Calculated properties

With r²SCAN, we obtain for Sr3CaSi8 in R32 a cell volume V (hexagonal axes) of 823.0 Å³, a number of formula units Z of 3 and a volume per atom of 22.86 Å³. Calculations on Pd8Zn3P2 in Cmmm with r²SCAN yield a cell volume V (Z = 2) of 397.4 Å³.